First-principles data

According to r2SCAN+rVV10, TiMn₂ Laves phase has a cohesion energy of 4.09 eV per atom. According to RPA, InBr (space group Cmcm) (using the r2SCAN-rVV10 relaxed structure) has a cohesion energy of 2.59 eV per atom. According to DFT-r2SCAN, C16 Zr2Ni (space group I4/mcm) has a cohesion energy of 5.63 eV per atom. According to r2SCAN+rVV10, NaSc(SeO₃)₂ (space group Pnma) has a cohesion energy of 4.69 eV per atom.